We ran r²SCAN on trigonal Mn4 Nb1 Ta1 (P-3m1) and found that its magnetic moment is 0.00 μB per formula unit.